Simulation summary

Formula & Space group & Method & Mean Sc Bader volume [Å^3] & Mean Rh Bader volume [Å^3] & Mean In Bader volume [Å^3] & Mean Ga Bader volume [Å^3] & Mean Ge Bader volume [Å^3] \\
\hline
Sc3RhIn2GaGe2 & Amm2 & r²SCAN & 12.2 & 22.3 & 21.1 & 16.6 & 26.3 \\